formula; space group; method; energy separation to the next band at the valence band maximum [eV]
strontia (SrO); P6_3/mmc; a calculation of effective masses (r2SCAN on HSE06's structure, without spin-orbit coupling); 0.29